First-principles data

We ran hybrid DFT (HSE06) on C1 Si2 Ti6 (P4/mmm) and found that its K0 is 161 GPa.

When C28H22Cl2N4O8Re2 (P-1) is calculated with r²SCAN+rVV10, the calculated bandgap energy is 2.28 eV.

We ran r²SCAN+rVV10 on C5H6Br2N2 (Cmce) and found that its hull distance is 218 meV atom⁻¹, its E_coh per atom is 4.49 eV/atom and its density is 2.26 g/cm³.

We ran DFT-PBEsol on Ca3Pt3Ni2PdGe6 (F222) and found that its mean atomic volume is 17.7 Å3/atom.

When Au3 Bi1 Co2 In2 (Pmm2) (at a pressure of 8 GPa) is calculated with DFT (r2SCAN), the density of states within about 0.2 eV of the Fermi energy is 0.532 states/eV per atom, the degree of spin polarisation around EF is -36.03 % and the maximum spin magnetic moment on a single atom is 1.590 μB.

When iron tungstate (Pbcn) is calculated with hybrid DFT (HSE06), the calculated Eg^dir is 2.03 eV and the calculated band gap including spin-orbit coupling is 1.84 eV.

When calcium sulfide (P63/mmc) is calculated with r²SCAN shifted to the HSE06 gap, the no(589 nm) is 2.17 and the index of refraction along c at a wavelength of 589 nm is 2.20.

We ran revM06 on Ag1 Cs1 S3 (C2/c) (+2% (001) biaxial strain) and found that its calculated Eg^dir is 4.258 eV.

When hexagonal lanthanum(0001)/hexagonal silicon nitride (0001) is calculated with r²SCAN+rVV10 (remark: this method failed a lab check: work of separation), the interface separation energy is 3.81 J m-2.

When Bi4Te5S (Cm) (at 300 K) is calculated with r²SCAN+rVV10, the median speed of heat-carrying phonons along the highest-κ direction is 1.1 km/s and the median relaxation time of heat-carrying phonons along the highest-κ direction is 15 ps.

When ordered Ga0.25Al0.75As (P-43m) is calculated with DFT (r2SCAN), the static dielectric constant κ is 11.0.

When N4 Np1 Ta2 (Cmcm) is calculated with DFT (r2SCAN), the magnitude of the spin contribution to the neptunium magnetic moment in the presence of SOC is 2.87 μB.

When Mn2NiBe (P4/nmm) (no spin) is calculated with DFT (r2SCAN), the calculated bandgap energy is 0.00 eV.

We ran G0W0 with spin-orbit coupling on chalcopyrite MgSnAs2 (I-42d) and found that its calculated bandgap energy is 1.42 eV.

We ran r²SCAN+rVV10 on tetragonal TiAlN2(001) [rock salt (100)]/rock-salt gadolinium antimonide (100) and found that its interface separation energy is 1.30 J m-2, its shortest distance across the interface is 2.79 Å and its contact potential difference (CPD) is -2.43 eV.

We ran DFT (r2SCAN) on Al1 Ti2 V2 (C2/m) and found that its Ti 3d PDOS at EF (states/eV/Ti atom) is 0.64, its V 3d PDOS at EF (states/eV/V atom) is 0.53 and its Al 3p PDOS at EF (states/eV/Al atom) is 0.12.